{"compound": "CaFeO3 (calcium ferrate(IV))", "space_group": "Pnma", "system": "(010)-oriented surface", "method": "r²SCAN", "E_surf [J m-2]": 0.99}
{"compound": "Ag8Cd3Ge4HfSe4Te12(001)", "space_group": "Cm", "method": "r2SCAN+rVV10", "E_surf [J m-2]": 0.32}
{"compound": "SrSmCuS3", "space_group": "Pnma", "system": "(001) surface, ending in half a plane of Sr over S", "method": "r²SCAN", "E_surf [J m-2]": 0.72}
{"compound": "perovskite GaO3Y(001)", "system": "t_film = 7.9 Å", "method": "r2SCAN+D3(BJ)", "E_surf [J m-2]": 1.81}
{"compound": "BaSb2Si(102)", "space_group": "I-42d", "method": "r2SCAN+rVV10", "E_surf [J m-2]": 0.58}
{"compound": "Ag2KTe2(103)", "space_group": "I4/mmm", "method": "r2SCAN+rVV10", "E_surf [J m-2]": 0.35}
{"compound": "Cl6PdS2(11-3)", "space_group": "P-1", "method": "r2SCAN+rVV10", "E_surf [J m-2]": 0.20}
{"compound": "CaV2O6 (calcium metavanadate)", "space_group": "P-3", "system": "(11-20)-oriented surface", "method": "r²SCAN", "E_surf [J m-2]": 0.38}